First-principles data

Q: What does r2SCAN+U give for LiNa₃NiO₆Ru (No. 5)?
A: The distance to the convex hull is 12 meV atom⁻¹ and the theoretical density is 4.50 g/cm³.

Task: estimate the r2SCAN result for BLa₃O₉Te (No. 173).
Answer: elastic constant C11 172 GPa, elastic constant C12 80.1 GPa, elastic constant C13 85.4 GPa, elastic constant C33 169 GPa and elastic constant C44 54.8 GPa

Task: estimate the r2SCAN result for AsPd₈Te₂ (No. 12).
Answer: 5s orbital population per Te atom (occupied states) 1.7, centroid of the occupied Te 5s PDOS (EF = 0) -12.84 eV, 5p orbital population per Te atom (occupied states) 4.0 and centroid of the occupied Te 5p PDOS (EF = 0) -5.17 eV

Q: What does r2SCAN+rVV10 give for a 2D sheet of Cl₂O₂W (No. 9) (3L)?
A: The surface electron affinity (EA) is 5.85 eV.

Q: What does HSE06 give for O₆Te₂Ti (No. 14)?
A: The calculated smallest direct gap is 4.62 eV.

Task: estimate the HSE06 result for AlK₂LiP₂ (No. 72).
Answer: calculated smallest direct gap 2.98 eV and calculated band-gap energy (incl. SOC) 2.64 eV

Task: estimate the r2SCAN result for the (010) surface of Mg3WN4 (Pmn21).
Answer: E_surf 1.23 J/m^2

Q: What does r2SCAN give for HfP₄ScZr₂ (No. 10)?
A: The elastic constant C11 is 238 GPa, the elastic constant C12 is 68.2 GPa, the elastic constant C13 is 96.5 GPa, the elastic constant C22 is 237 GPa, the elastic constant C23 is 96.4 GPa and the elastic constant C33 is 208 GPa.

Q: What does r2SCAN give for MgY₈ (No. 69)?
A: The elastic constant C11 is 53.9 GPa, the elastic constant C12 is 34.5 GPa, the elastic constant C13 is 25.4 GPa, the elastic constant C22 is 48.6 GPa, the elastic constant C23 is 35.5 GPa and the elastic constant C33 is 54.5 GPa.

Q: What does r2SCAN give for the (014) facet of AgCu₇ (No. 47)?
A: The E_surf is 1.45 J/m^2.

Q: What does r2SCAN+rVV10 give for CrS₈Zr₃ (No. 166) (T/K = 600)?
A: The frequency below which phonons contribute 50% of κL is 35 cm⁻¹ and the frequency below which phonons contribute 90% of κL is 105 cm⁻¹.

Q: What does r2SCAN+rVV10 with HSE06 band edges give for Fm-3m SrO(100) on Cmce Bi2TeO6(010)?
A: The valence band offset ΔEv (positive if lower in Bi₂TeO₆) is 0.174 eV and the conduction band offset ΔEc (positive if lower in Bi₂TeO₆) is 1.98 eV.